{"formula": "orthorhombic Li6Cl5I", "sg": "#65", "xc": "GGA-PBEsol", "unit cell volume (Z = 2) [Å³]": 434.1}
{"formula": "trigonal CSi5", "sg": "#156", "xc": "RPBE", "unit cell volume (6 atoms) [Å³]": 104.2}